DFT results

| formula | space group | theory | unit cell volume [Å³] | number of formula units Z |
|---|---|---|---|---|
| bismuthinite (Bi₂S₃) | Pnma | r2SCAN+D3(BJ) | 500.7 | 4 |